Calculated properties

O11U6 (No. 8) was studied in r²SCAN+U, where its formation energy relative to the convex hull equals 32 meV/atom and its density equals 10.56 g/cm^3. Co6HfSc4Ta (No. 139) was studied in DFT-HSE06, where its density of electronic states g(E) within roughly 0.4 eV on either side of the Fermi level equals 0.325 states/eV per atom, its spin polarization P close to the Fermi level equals 35.84 % and its maximum spin magnetic moment on a single atom equals 1.581 μB. a cubic Mo3Ga(100) contact on orthorhombic Rb2S3(010) was studied in r²SCAN+rVV10 with HSE06 band edges (remark: this method failed a lab check: a barrier's change between two metals on one substrate), where its Schottky barrier Φ_n equals 0.477 eV and its Schottky barrier Φ_p equals 1.92 eV. Within SCAN+rVV10, ordered Hf0.25Zr0.75O2 (No. 21) is found to have an average electron effective mass of 0.65 m_e.